DFT results

- VZnCd$_{2}$Al$_{3}$ (C2/m, no. 12): DFT-HSE06 (remark: doubtful: it includes the strain energy of another functional's geometry) formation energy per atom 0.01 eV per atom
- Li$_{3}$InV$_{2}$O$_{8}$ (P4$_{3}$32, no. 212): DFT-r2SCAN formation energy per atom -2.41 eV per atom